First-principles data

β-gallium sesquioxide, Ge(Ga)–Oᵢ complex by PBE0 → double donor level (+2/+1) above Ev 1.24 eV, transition level (+1/-1) above Ev 3.08 eV
tetragonal copper zinc tin sulphide (Cu₂ZnSnS₄) (I-4), N(S) defect by r2SCAN with HSE06 band edges → acceptor ionization energy (0/-1) 0.07 eV, acceptor level (0/-1) below Ec 1.24 eV
ErMoO4Cl (C2/m), interstitial H by r2SCAN with HSE06 band edges (remark: 4f levels left out) → donor level (+1/0) above Ev 2.62 eV, donor ionization energy (+1/0) 1.14 eV
monoclinic Sc₂NdNa₃Te₆ (C2/m), Zr(Nd) defect by HSE06 (remark: 4f levels left out) → donor level (+1/0) above Ev 1.08 eV, donor ionization energy (+1/0) 0.44 eV
cubic barium indium niobate (Ba₂InNbO₆) (Fm-3m), La(Ba) defect by r2SCAN with HSE06 band edges (remark: further charges may be stable) → donor level (+1/0) above Ev 4.29 eV
Cu2Ga2TeS3 (C2), N on S's site, site 2b at 0 0.78 0.5 by r2SCAN with HSE06 band edges → acceptor ionization energy (0/-1) 0.05 eV, acceptor level (0/-1) below Ec 1.72 eV
tetragonal silver mercuric iodide (Ag₂HgI₄) (P-42m), Na(Hg) defect by r2SCAN+rVV10 with HSE06 band edges (remark: further charges may be stable) → acceptor ionization energy (0/-1) 0.05 eV, acceptor level (0/-1) below Ec 1.98 eV
orthorhombic disilver sulfate, F(O) defect by DD-RSH-CAM → transition level (+1/-1) above Ev 3.68 eV, transition level (+1/-1) below Ec 1.36 eV
ScAlN2 (Pmc21), N vacancy, site 2a at 0 0.18 0.56 by HSE06 → acceptor ionization energy (0/-1) 3.18 eV, acceptor level (0/-1) below Ec 1.04 eV
monoclinic TiAl₄O₈ (C2/m), V(Al) defect, site 4i at 0.46 0 0.29 by HSE06 → triple acceptor level (-2/-3) above Ev 1.41 eV, triple acceptor level (-2/-3) below Ec 2.76 eV
antiperovskite Sr3SnO (Pm-3m), interstitial H by r2SCAN+rVV10 with HSE06 band edges (remark: further charges may be stable) → transition level (+1/-1) above Ev 0.09 eV, transition level (+1/-1) below Ec 0.07 eV
rhombohedral LaBa₂SbO₆ (R-3), V(Ba) defect by r2SCAN with HSE06 band edges (remark: further charges may be stable) → transition level (+2/-1) above Ev 0.46 eV, transition level (+2/-1) below Ec 5.40 eV, double acceptor level (-1/-2) above Ev 1.09 eV, double acceptor level (-1/-2) below Ec 4.76 eV
orthorhombic Mg₂OSe (Pmmn), Li(Mg) defect, site 2a at 0.25 0.25 0.17 by r2SCAN with HSE06 band edges → acceptor ionization energy (0/-1) 0.05 eV, acceptor level (0/-1) below Ec 3.52 eV
triclinic InSe₃ (P1), P(Se) defect, site 1a at 0.98 0.73 0.35 by HSE06 → transition level (+1/-1) above Ev 0.48 eV, transition level (+1/-1) below Ec 0.93 eV
tetragonal Ga₂SiSe (I-42d), Se(Si) defect by r2SCAN with HSE06 band edges (remark: further charges may be stable) → transition level (+2/0) above Ev 1.46 eV, transition level (+2/0) below Ec 0.30 eV
monoclinic HfO2 (P21/c), C on O's site by r2SCAN (remark: the host may rearrange around C_O(+6); C_O(+6) may not be converged) → transition level (+6/+4) above Ev 1.26 eV
gallium mononitride (GaN), V(Ga)–Fᵢ complex by r2SCAN (remark: v_Ga–F_i(-4) may not be converged; v_Ga–F_i can rearrange into a lower defect) → transition level (-2/-4) above Ev 2.32 eV
wurtzite gallium monoarsenide (P6₃mc), As(Ga) defect by HSE06 (remark: further charges may be stable) → double donor level (+2/+1) above Ev 0.37 eV, double donor level (+2/+1) below Ec 0.98 eV, donor level (+1/0) above Ev 0.73 eV, donor ionization energy (+1/0) 0.61 eV
orthorhombic tungstyl chloride (WO₂Cl₂) (Pmc2₁), N(O) defect, site 2a at 0 0.49 0.48 by r2SCAN+rVV10 with HSE06 band edges → acceptor ionization energy (0/-1) 1.54 eV, acceptor level (0/-1) below Ec 1.65 eV
SrCaMgSbAs (Cmc21), Li on Sr's site by r2SCAN+rVV10 with HSE06 band edges → acceptor ionization energy (0/-1) 0.05 eV, acceptor level (0/-1) below Ec 1.51 eV
monoclinic GaBiCa₂O₆ (P2₁/c), Bi(Ga) defect by r2SCAN with HSE06 band edges (remark: further charges may be stable) → double donor level (+2/+1) above Ev 2.43 eV, donor level (+1/0) above Ev 2.54 eV, donor ionization energy (+1/0) 0.20 eV
ottemannite ditin trisulfide, N(S) defect, site 4c at 0.02 0.25 0.39 by HSE06 → donor level (+1/0) above Ev 0.15 eV, donor ionization energy (+1/0) 1.18 eV, acceptor ionization energy (0/-1) 0.32 eV, acceptor level (0/-1) below Ec 1.01 eV
monoclinic Zn₄Cu₂Sr₉O₁₄ (C2/m), Tb(Sr) defect, site 4i at 0.19 0 0.73 by HSE06 (remark: 4f levels left out) → transition level (+1/-1) above Ev 3.30 eV, transition level (+1/-1) below Ec 0.33 eV
monoclinic ZnCdSe₂ (Cm), Sm(Cd) defect, site 2a at 0.24 0 0.73 by HSE06 (remark: 4f levels left out) → donor level (+1/0) above Ev 1.83 eV, donor ionization energy (+1/0) 0.02 eV
monoclinic SnTiO₃ (P2₁/m), Oᵢ defect by r2SCAN+rVV10 with HSE06 band edges → transition level (0/-2) above Ev 1.68 eV, transition level (0/-2) below Ec 1.41 eV
tetragonal Mg₃SrSiN₄ (I4₁/a), V(N) defect, site 16f at 0.05 0.08 0.2 by DD-RSH-CAM (remark: further charges may be stable) → triple donor level (+3/+2) above Ev 0.96 eV, triple donor level (+3/+2) below Ec 3.45 eV, double donor level (+2/+1) above Ev 1.51 eV, double donor level (+2/+1) below Ec 2.90 eV, donor level (+1/0) above Ev 3.94 eV, donor ionization energy (+1/0) 0.47 eV
two-layer pseudowollastonite (monocalcium silicate), Siᵢ defect by r2SCAN with HSE06 band edges (remark: further charges may be stable) → transition level (+4/+2) above Ev 3.07 eV, transition level (+4/+2) below Ec 3.47 eV, transition level (+2/0) above Ev 4.63 eV, transition level (+2/0) below Ec 1.91 eV
C (Fd-3m), Sn on C's site next to interstitial H by HSE06 → donor level (+1/0) above Ev 2.84 eV, donor ionization energy (+1/0) 2.47 eV, acceptor ionization energy (0/-1) 3.77 eV, acceptor level (0/-1) below Ec 1.54 eV
perovskite GaYO₃ (Pnma), N(O) defect, site 8d at 0.2 0.55 0.7 by r2SCAN with HSE06 band edges → triple donor level (+3/+2) above Ev 1.41 eV, triple donor level (+3/+2) below Ec 4.40 eV, acceptor ionization energy (0/-1) 2.38 eV, acceptor level (0/-1) below Ec 3.43 eV
triclinic silver pyrotungstate (Ag₂W₂O₇) (P-1), C(O) defect, site 2i at 0.3 0.9 0.8 by r2SCAN with HSE06 band edges → transition level (0/-2) above Ev 1.91 eV, transition level (0/-2) below Ec 0.95 eV
monoclinic Mg₂Ge₃O₈ (C2/m), N(O) defect, site 4i at 0.1 0 0.37 by r2SCAN with HSE06 band edges (remark: further charges may be stable) → acceptor ionization energy (0/-1) 2.43 eV, acceptor level (0/-1) below Ec 2.89 eV
tetragonal Ti₈SrBa₇O₂₄ (I4mm), V(O) defect, site 8d at 0.25 0 0.87 by HSE06 (remark: further charges may be stable; By its imaginary polar vibration the perfect crystal would distort at 0 K, and these numbers are for the undistorted form) → double donor level (+2/+1) above Ev 3.28 eV, double donor level (+2/+1) below Ec 0.08 eV